DFT results

r2SCAN+rVV10 gives FeTaSe3 (P21/m) an interlayer sliding barrier of 3.19 meV/Å^2 and a sliding barrier ΔE_slide (larger value if there are two inequivalent gaps) of 3.19 meV/Å^2.

r2SCAN+rVV10 gives orthorhombic lead(II) oxide an interlayer sliding barrier of 5.25 meV/Å^2 and a sliding barrier ΔE_slide (larger value if there are two inequivalent gaps) of 5.25 meV/Å^2.

r2SCAN+D4 gives PtCr2O8 (C2/m) an interlayer sliding barrier of 9.21 meV/Å^2 and a sliding barrier ΔE_slide (larger value if there are two inequivalent gaps) of 9.21 meV/Å^2.

r2SCAN+rVV10 predicts that trigonal AgGaP2S6 (P312) has an interlayer sliding barrier of 1.14 meV/Å^2.

rev-vdW-DF2 gives CuAl3Si2O9 (Cm) an interlayer sliding barrier of 1.32 meV/Å^2 and a sliding barrier ΔE_slide (larger value if there are two inequivalent gaps) of 1.32 meV/Å^2.

r2SCAN+rVV10 gives orthorhombic BiGeTe3 (Cmc21) an interlayer sliding barrier of 1.59 meV/Å^2 and a sliding barrier ΔE_slide (larger value if there are two inequivalent gaps) of 1.59 meV/Å^2.

r2SCAN+D4 predicts that monoclinic Bi3SbTe6 (Cm) has an interlayer sliding barrier of 2.24 meV/Å^2 and a sliding barrier ΔE_slide (larger value if there are two inequivalent gaps) of 2.24 meV/Å^2.

rev-vdW-DF2 predicts that orthorhombic CY3 (Immm) has an interlayer sliding barrier of 13.82 meV/Å^2 and a sliding barrier ΔE_slide (larger value if there are two inequivalent gaps) of 13.82 meV/Å^2.

r2SCAN+rVV10 predicts that rhombohedral P2Pr3 (R-3m) has an interlayer sliding barrier of 7.62 meV/Å^2 and a sliding barrier ΔE_slide (larger value if there are two inequivalent gaps) of 7.62 meV/Å^2.

r2SCAN+rVV10 gives Cs2NH2 (C2) an interlayer sliding barrier of 0.49 meV/Å^2 and a sliding barrier ΔE_slide (larger value if there are two inequivalent gaps) of 0.49 meV/Å^2.

r2SCAN+rVV10 gives tungstenite (tungsten disulfide) (P63/mmc) an interlayer sliding barrier of 2.65 meV/Å^2 and a sliding barrier ΔE_slide (larger value if there are two inequivalent gaps) of 2.65 meV/Å^2.

r2SCAN+D4 predicts that niobium trisulfide-HP has an interlayer sliding barrier of 2.84 meV/Å^2 and a sliding barrier ΔE_slide (larger value if there are two inequivalent gaps) of 2.84 meV/Å^2.